DFT results

Q: What does Boltzmann equation in PET-OMat, on a structure that the potential relaxed and DFT didn't give for monoclinic sodium gadolinium selenide NaGd2Se3 (C2/m) (temperature: 300) (remark: without scattering by electrons or spins; metallic, and in good metals electrons carry most of the heat; the lattice part leaves out scattering by electrons, so may be too high)?
A: The MLIP-BTE κl ∥ b at 300 K is 4.82 W/(m K) and the κph ∥ c (300 K, BTE, ML potential) is 4.71 W/(m K).